Within r²SCAN+rVV10, MnPd$_{2}$O$_{6}$ in P$\bar{3}$1m is found to have a root-mean-square displacement of Mn along one axis at 0 K of 0.036 Å, a root-mean-square displacement of Pd along one axis at 0 K of 0.030 Å and a root-mean-square displacement of O along one axis at 0 K of 0.051 Å.
Within r²SCAN+U, Sr$_{4}$FePtO$_{8}$ in Cmmm is found to have a root-mean-square displacement of Sr along one axis at 0 K of 0.040 Å, a root-mean-square displacement of Fe along one axis at 0 K of 0.037 Å, a root-mean-square displacement of Pt along one axis at 0 K of 0.025 Å and a root-mean-square displacement of O along one axis at 0 K of 0.063 Å.
Within DFT-r2SCAN, In$_{3}$O$_{3}$N in R$\bar{3}$m is found to have a root-mean-square displacement of In along one axis at 0 K of 0.033 Å, a root-mean-square displacement of O along one axis at 0 K of 0.055 Å and a root-mean-square displacement of N along one axis at 0 K of 0.051 Å.
Cs$_{3}$In$_{2}$Cl$_{9}$ in R$\bar{3}$c was studied in r²SCAN+rVV10, where its root-mean-square displacement of Cs along one axis at 0 K equals 0.051 Å, its root-mean-square displacement of In along one axis at 0 K equals 0.043 Å and its root-mean-square displacement of Cl along one axis at 0 K equals 0.064 Å.
Ho$_{2}$SiO$_{4}$Se in Pbcm was studied in DFT-r2SCAN, where its root-mean-square displacement of Ho along one axis at 0 K equals 0.032 Å, its root-mean-square displacement of Si along one axis at 0 K equals 0.039 Å, its root-mean-square displacement of O along one axis at 0 K equals 0.053 Å and its root-mean-square displacement of Se along one axis at 0 K equals 0.042 Å.
CaSnWO$_{6}$ in P$\bar{3}$1c was studied in DFT-r2SCAN, where its root-mean-square displacement of Ca along one axis at 0 K equals 0.050 Å, its root-mean-square displacement of Sn along one axis at 0 K equals 0.034 Å, its root-mean-square displacement of W along one axis at 0 K equals 0.030 Å and its root-mean-square displacement of O along one axis at 0 K equals 0.056 Å.
brownmillerite Ba$_{2}$In$_{2}$O$_{5}$ was studied in DFT-r2SCAN, where its root-mean-square displacement of Ba along one axis at 0 K equals 0.037 Å, its root-mean-square displacement of In along one axis at 0 K equals 0.035 Å and its root-mean-square displacement of O along one axis at 0 K equals 0.063 Å.
Ta2V2C3 in C2/m was studied in DFT-r2SCAN, where its root-mean-square displacement of Ta along one axis at 0 K equals 0.026 Å, its root-mean-square displacement of V along one axis at 0 K equals 0.036 Å and its root-mean-square displacement of C along one axis at 0 K equals 0.049 Å.